Q: What does r²SCAN give for Pd4CuTe [Cmcm, orthorhombic]?
A: The Pd–Cu nearest-neighbor distance is 2.64 Å, the dNN(Pd–Pd) is 2.73 Å and the Pd–Te nearest-neighbor distance is 2.73 Å.

Q: What does r²SCAN give for Zr5Ge4 [P41212, tetragonal] (at T = 600 K)?
A: The cubic anharmonic force as a percentage of the harmonic force at classical thermal displacements is 19, the 4ph percentage of the scattering rate of heat-carrying modes is 7 and the percentage contribution of tunneling to thermal conductivity is 16.

Q: What does WC give for CsCl-type TmAu?
A: The magnetic moment is 0.7 μB per atom.

Q: What does r²SCAN give for Ag2Au4Zn3 [C2/m, monoclinic]?
A: The B0 is 126 GPa.

Q: What does r²SCAN+rVV10 give for GaTaO4 [P1, triclinic] (remark: doubtful: it includes the strain energy of another functional's geometry)?
A: The total energy with respect to the P2/c-ordered phase is 44.52 meV per atom.

Q: What does r²SCAN give for YSn2 [Cmmm, orthorhombic]?
A: The mean atoms-in-molecules (AIM) basin volume for Y is 17.2 Å³ and the mean atoms-in-molecules (AIM) basin volume for Sn is 31.0 Å³.

Q: What does MACE-MPA-0 (machine-learned potential) give for Nb2CrB6 [P6/mmm, hexagonal]?
A: The GH is 200.0 GPa, the Hill-averaged Young's modulus is 480.9 GPa, the C11 is 557.0 GPa, the C12 is 99.23 GPa, the C13 is 169.5 GPa and the C33 is 436.0 GPa.

Q: What does r²SCAN give for ZrTl [P4/mmm, tetragonal]?
A: The Im ε_inter at ħω = 0.5 eV is 22, the Im ε_inter at ħω = 0.75 eV is 21, the Im ε_inter at ħω = 1 eV is 13, the Im ε_inter at ħω = 1.25 eV is 15, the Im ε_inter at ħω = 1.5 eV is 18 and the Im ε_inter at ħω = 2 eV is 18.